{"formula": "tetragonal Ta3W2Ti", "sg": "P4/mmm", "xc": "r2SCAN meta-GGA", "c-axis resistivity–mean free path product [10⁻¹⁶ Ω m²]": 17.11}
{"formula": "triclinic HgZn2SeTe2", "sg": "P1", "case": "neutral vacant Te site (site 1 of 4), supercell size: 24 atoms", "xc": "r2SCAN meta-GGA", "calculated largest energy gap near the Fermi level [eV]": 0.654, "calculated electronic gap between occupied and empty levels [eV]": 0.654}